DFT results

- MgZnGa in No. 38: DFT-r2SCAN Zn 3d partial density of states at the Fermi level per eV per Zn atom 0.014, Ga 4s partial density of states at the Fermi level per eV per Ga atom 0.047, Ga 4p partial density of states at the Fermi level per eV per Ga atom 0.66
- SrCa2Zn6 in P6/mmm: DFT-r2SCAN Sr 4d partial density of states at the Fermi level per eV per Sr atom 0.93, Ca 3d partial density of states at the Fermi level per eV per Ca atom 0.69, Zn 3d partial density of states at the Fermi level per eV per Zn atom 0.006
- BaPd$_6$Ag$_6$ in No. 71: DFT-r2SCAN Ba 5d partial density of states at the Fermi level per eV per Ba atom 0.24, Pd 4d partial density of states at the Fermi level per eV per Pd atom 0.41, Ag 4d partial density of states at the Fermi level per eV per Ag atom 0.040
- Cu7Zn in Fm-3m: DFT-r2SCAN Cu 3d partial density of states at the Fermi level per eV per Cu atom 0.10, Zn 3d partial density of states at the Fermi level per eV per Zn atom 0.007
- NbCr$_2$Ni$_9$ in No. 123: DFT-r2SCAN Nb 4d partial density of states at the Fermi level per eV per Nb atom 0.21, Cr 3d partial density of states at the Fermi level per eV per Cr atom 1.05, Ni 3d partial density of states at the Fermi level per eV per Ni atom 0.42
- Ti$_2$Ta$_8$Ir in No. 12: DFT-r2SCAN Ti 3d partial density of states at the Fermi level per eV per Ti atom 1.50, Ta 5d partial density of states at the Fermi level per eV per Ta atom 0.89, Ir 5d partial density of states at the Fermi level per eV per Ir atom 0.24
- KV$_2$TeO$_8$ in No. 12: DFT-r2SCAN V 3d partial density of states at the Fermi level per eV per V atom 0.38, Te 5s partial density of states at the Fermi level per eV per Te atom 0.53, Te 5p partial density of states at the Fermi level per eV per Te atom 0.008, O 2p partial density of states at the Fermi level per eV per O atom 0.11
- NiPd$_8$Ga$_2$ in No. 12: DFT-r2SCAN Ni 3d partial density of states at the Fermi level per eV per Ni atom 1.55, Pd 4d partial density of states at the Fermi level per eV per Pd atom 0.39, Ga 4s partial density of states at the Fermi level per eV per Ga atom 0.067, Ga 4p partial density of states at the Fermi level per eV per Ga atom 0.26
- Y$_6$Mg$_{23}$Ru in No. 225: DFT-r2SCAN Y 4d partial density of states at the Fermi level per eV per Y atom 1.43, Ru 4d partial density of states at the Fermi level per eV per Ru atom 0.31
- Ca$_2$InGe in No. 38: DFT-r2SCAN Ca 3d partial density of states at the Fermi level per eV per Ca atom 0.19, In 5s partial density of states at the Fermi level per eV per In atom 0.012, In 5p partial density of states at the Fermi level per eV per In atom 0.31, Ge 4s partial density of states at the Fermi level per eV per Ge atom 0.002, Ge 4p partial density of states at the Fermi level per eV per Ge atom 0.16
- TiNi$_2$Pt$_8$ in No. 12: DFT-r2SCAN Ti 3d partial density of states at the Fermi level per eV per Ti atom 0.59, Ni 3d partial density of states at the Fermi level per eV per Ni atom 1.36, Pt 5d partial density of states at the Fermi level per eV per Pt atom 0.71
- Mg$_3$MoPt$_{12}$ in No. 123: DFT-r2SCAN Mo 4d partial density of states at the Fermi level per eV per Mo atom 1.30, Pt 5d partial density of states at the Fermi level per eV per Pt atom 0.81
- Ba$_2$Ir$_2$GaSn$_3$ in No. 8: DFT-r2SCAN Ba 5d partial density of states at the Fermi level per eV per Ba atom 0.53, Ir 5d partial density of states at the Fermi level per eV per Ir atom 0.61, Ga 4s partial density of states at the Fermi level per eV per Ga atom 0.046, Ga 4p partial density of states at the Fermi level per eV per Ga atom 0.46, Sn 5s partial density of states at the Fermi level per eV per Sn atom 0.040, Sn 5p partial density of states at the Fermi level per eV per Sn atom 0.44
- NbNiIr in No. 194: DFT-r2SCAN Nb 4d partial density of states at the Fermi level per eV per Nb atom 0.22, Ni 3d partial density of states at the Fermi level per eV per Ni atom 0.10, Ir 5d partial density of states at the Fermi level per eV per Ir atom 0.20
- AmCdBi$_2$ in No. 139: r²SCAN+rVV10 Am 6d partial density of states at the Fermi level per eV per Am atom 0.20, Am 5f partial density of states at the Fermi level per eV per Am atom 0.57, Cd 4d partial density of states at the Fermi level per eV per Cd atom 0.006, Bi 6s partial density of states at the Fermi level per eV per Bi atom 0.025, Bi 6p partial density of states at the Fermi level per eV per Bi atom 0.34
- Ru$_5$Al$_6$Ge in No. 71: DFT-r2SCAN Ru 4d partial density of states at the Fermi level per eV per Ru atom 0.25, Al 3p partial density of states at the Fermi level per eV per Al atom 0.076, Ge 4s partial density of states at the Fermi level per eV per Ge atom 0.038, Ge 4p partial density of states at the Fermi level per eV per Ge atom 0.29
- K2TlCeSe4 in P2/m: r²SCAN+rVV10 Tl 6s partial density of states at the Fermi level per eV per Tl atom 0.43, Tl 6p partial density of states at the Fermi level per eV per Tl atom 0.010, Ce 5d partial density of states at the Fermi level per eV per Ce atom 0.16, Ce 4f partial density of states at the Fermi level per eV per Ce atom 4.87, Se 4p partial density of states at the Fermi level per eV per Se atom 0.16
- V$_2$RhIr in No. 123: DFT-r2SCAN V 3d partial density of states at the Fermi level per eV per V atom 1.13, Rh 4d partial density of states at the Fermi level per eV per Rh atom 0.36, Ir 5d partial density of states at the Fermi level per eV per Ir atom 0.33
- V5Fe4Co in P4/mmm: DFT-r2SCAN V 3d partial density of states at the Fermi level per eV per V atom 1.09, Fe 3d partial density of states at the Fermi level per eV per Fe atom 0.43, Co 3d partial density of states at the Fermi level per eV per Co atom 0.33
- MgRuZn4 in Immm: DFT-r2SCAN Ru 4d partial density of states at the Fermi level per eV per Ru atom 0.93, Zn 3d partial density of states at the Fermi level per eV per Zn atom 0.008
- SrCr$_6$S$_8$ in No. 148: DFT-r2SCAN Sr 4d partial density of states at the Fermi level per eV per Sr atom 0.013, Cr 3d partial density of states at the Fermi level per eV per Cr atom 0.16, S 3p partial density of states at the Fermi level per eV per S atom 0.032
- La$_2$InSn$_5$ in No. 55: DFT-r2SCAN La 5d partial density of states at the Fermi level per eV per La atom 0.38, La 4f partial density of states at the Fermi level per eV per La atom 0.19, In 5s partial density of states at the Fermi level per eV per In atom 0.068, In 5p partial density of states at the Fermi level per eV per In atom 0.29, Sn 5s partial density of states at the Fermi level per eV per Sn atom 0.060, Sn 5p partial density of states at the Fermi level per eV per Sn atom 0.36
- Mg2Au4Zn in C2/m: DFT-r2SCAN Au 5d partial density of states at the Fermi level per eV per Au atom 0.071, Zn 3d partial density of states at the Fermi level per eV per Zn atom 0.005
- Fe$_6$CoPd in No. 166: DFT-r2SCAN Fe 3d partial density of states at the Fermi level per eV per Fe atom 0.26, Co 3d partial density of states at the Fermi level per eV per Co atom 0.34, Pd 4d partial density of states at the Fermi level per eV per Pd atom 0.14